First-principles data

When Ca2NiCuSn4 (Amm2, #38) is calculated with DFT-r2SCAN, the energy above hull (E_hull) is 16 meV atom⁻¹, the cohesive energy (E_coh) is 3.66 eV atom⁻¹, the density of states at the Fermi energy is 0.35 per eV per atom, the Sommerfeld constant without mass enhancement is 6.64 mJ/(mol K²), the mass density is 6.01 g cm⁻³ and the formation enthalpy with spin-orbit coupling is -0.436 eV atom⁻¹.

When Sc2GaGe2 (Immm, #71) is calculated with DFT-r2SCAN, the energy above hull (E_hull) is 43 meV atom⁻¹, the cohesive energy (E_coh) is 4.42 eV atom⁻¹, the density of states at the Fermi energy is 0.44 per eV per atom, the Sommerfeld constant without mass enhancement is 5.25 mJ/(mol K²) and the mass density is 5.45 g cm⁻³.

When Pd14InTe (P4/mmm, #123) is calculated with DFT-r2SCAN, the energy above hull (E_hull) is 22 meV atom⁻¹, the cohesive energy (E_coh) is 4.07 eV atom⁻¹, the density of states at the Fermi energy is 0.86 per eV per atom, the Sommerfeld constant without mass enhancement is 32.5 mJ/(mol K²), the mass density is 11.56 g cm⁻³ and the formation enthalpy with spin-orbit coupling is -0.183 eV atom⁻¹.

We ran PET-OMat, anharmonic (SCPH), at 300 K, on a structure that the potential relaxed and DFT didn't on BiSn4PTe4 (I4, #79) (temperature: 300) and found that its volume at 300 K from SCPH with a machine-learned potential is 32.19 Å³/atom and its vibrational entropy at 300 K by SCPH in a learned potential is 503 J/(mol K).